Formula, Space group, Functional, Result
La2O2Se, P-3m1, HSE, unit-cell volume (5 atoms) 103.1 Å³
ordered AlAs₀.₅Sb₀.₅, #115, LDA, unit cell volume (4 atoms) 100.8 Å³
μ-Ni₆Ta₇, -, r²SCAN, unit cell volume (hexagonal axes) 554.6 Å³; number of atoms in the cell 39
O₈SSeTe₂, #8, GGA-PBEsol, volume of the unit cell (24 atoms) 364.4 Å³
AlCuMg₂, #99, r²SCAN, unit cell volume (4 atoms) 68.93 Å³
InPS₄, #82, HSEsol, volume of the conventional unit cell 287.5 Å³; number of formula units Z 2
BaCoSi2, Cmcm, r²SCAN, cell volume 334.4 Å³; number of atoms in the cell 16
Pd4AgAu3Zn2, Amm2, GGA-PBEsol, volume of the unit cell 302.3 Å³; number of formula units Z 2
GeSi₂Sn, #156, GFN1-xTB (tight binding), volume of the unit cell 100.3 Å³; number of formula units Z 1; volume per atom 25.07 Å³
BiN₃Sc₂, #71, SevenNet-l3i5 (machine-learned potential), unit cell volume (12 atoms) 158.6 Å³; volume per atom 13.22 Å³
CaO₆Ru₂Zr, #155, GGA-PBEsol, unit cell volume (hexagonal axes) 325.3 Å³; number of formula units Z 3
BaIn2Se4, I422, r²SCAN, unit-cell volume 446.3 Å³; number of atoms in the cell 14
FeSe, #136, r²SCAN, cell volume V 175.8 Å³; number of formula units Z 4
Pt₃V₂, #63, PET-OMat-S (machine-learned potential), unit cell volume 292.9 Å³; number of atoms in the cell 20; volume per atom 14.64 Å³
ClFK₂, #166, r²SCAN+rVV10, "volume of the unit cell (hexagonal axes, Z = 3) 284.5 Å³; volume per atom 23.71 Å³"
Sb₂Zn, #14, r²SCAN+rVV10, unit cell volume (Z = 8) 731.5 Å³
CuNi₂O₄, #227, r²SCAN, unit cell volume (56 atoms) 533.7 Å³; volume per atom 9.530 Å³
RhCu4Ag4, I4/mmm, PET-OMat-S (machine-learned potential), cell volume 265.9 Å³; number of formula units Z 2
AgAl₂AuTi₂, #187, SCAN+rVV10, unit cell volume 95.32 Å³; number of atoms in the cell 6
SnSi5, P3m1, LDA, cell volume V 130.5 Å³; number of atoms in the cell 6
CsF₃Sn, #9, r²SCAN+rVV10, conventional cell volume (20 atoms) 423.0 Å³; volume per atom 21.15 Å³
K₄Si₂₃ clathrate, -, vdW-DF-cx, conventional cell volume 1088 Å³; number of formula units Z 2
CrIr₃, #221, GGA-PBEsol, conventional cell volume (4 atoms) 53.88 Å³; volume per atom 13.47 Å³
Ti2NP, R3m, MACE-MPA-0 (machine-learned potential), "unit cell volume (hexagonal axes, 12 atoms) 145.4 Å³"
CdZnTe2, Pmm2, r²SCAN+rVV10, conventional cell volume (12 atoms) 374.9 Å³; volume per atom 31.24 Å³
BeI₂, #142, r²SCAN+rVV10, unit cell volume (Z = 32) 3164 Å³
Br₄MnPb, #10, rVV10, unit cell volume (Z = 1) 186.2 Å³
MoCoIr2, Cmcm, r²SCAN, unit cell volume 217.9 Å³; number of atoms in the cell 16; volume per atom 13.62 Å³
N₈Na₄RuU₃, #166, r²SCAN, "volume of the conventional unit cell (hexagonal axes, Z = 3) 660.0 Å³; volume per atom 13.75 Å³"
Bi₂HTi₄, #139, r²SCAN+rVV10, cell volume 243.3 Å³; number of formula units Z 2
Ta5Ge, P21/m, r²SCAN, cell volume 841.4 Å³; number of atoms in the cell 48; volume per atom 17.53 Å³
ordered In₁.₂₅Ga₀.₂₅Al₀.₅NAs, #6, r²SCAN, unit-cell volume 312.2 Å³; number of atoms in the cell 16; volume per atom 19.52 Å³